DFT results

[r²SCAN] MgTeO4 in Cmmm, orthorhombic: volume of the conventional unit cell (Z = 2) = 133.3 Å³, volume per atom = 11.11 Å³
[GGA-PBEsol] ZnAlGaSe4 in I-4: conventional cell volume = 330.0 Å³, number of atoms in the cell = 14
[r²SCAN+rVV10] 2H-MoTe2: cell volume V (Z = 2) = 157.9 Å³
[r²SCAN] Pb5SSe3Te in I4mm, tetragonal: cell volume V = 607.5 Å³, number of formula units Z = 2, volume per atom = 30.38 Å³
[GGA-PBEsol] Fe2CaSi2N in I4/mmm, tetragonal: unit-cell volume = 163.2 Å³, number of formula units Z = 2
[MACE-MPA-0 (machine-learned potential)] RuCoAl in Cmcm: unit cell volume = 155.5 Å³, number of atoms in the cell = 12
[r²SCAN] Ni4Al3Ge in R-3m: cell volume V (hexagonal axes) = 283.2 Å³, number of formula units Z = 3
[rVV10] ZrHf2S4Se2 in Cm, monoclinic: cell volume V = 430.0 Å³, number of atoms in the cell = 18
[PET-OMat-S (machine-learned potential)] rutile SnO2 in P42/mnm: unit cell volume = 75.77 Å³, number of atoms in the cell = 6
[TPSS] W2CaSrO8 in I-4, tetragonal: unit cell volume (24 atoms) = 338.9 Å³
[r²SCAN] ZnMgO2 in P-4m2, tetragonal: unit cell volume = 47.20 Å³, number of formula units Z = 1
[r²SCAN] Zn2Ag2MgSr in P-3m1, trigonal: cell volume (Z = 1) = 130.1 Å³
[SevenNet-0 (machine-learned potential)] Ba2SrAs2 in P-3m1, trigonal: cell volume V (Z = 1) = 188.9 Å³, volume per atom = 37.78 Å³
[optB88-vdW] AlLuBr6 in C2, monoclinic: unit-cell volume (16 atoms) = 484.5 Å³
[r²SCAN+rVV10] AcPb2Br2F5 in P4/nmm, tetragonal: unit-cell volume = 369.6 Å³, number of formula units Z = 2
[r²SCAN] Sn7Au2Ca in I4/mmm, tetragonal: volume of the unit cell (Z = 2) = 524.8 Å³